Calculated properties

film of SiO₂ on Si(100), model with a dimer
functional: r²SCAN+rVV10
remark: an idealized interface; not checked against measurements
inverse interfacial capacitance density at fixed ionic positions: 5.6 m²/F
interface contribution to EOT (frozen ions): 1.9 Å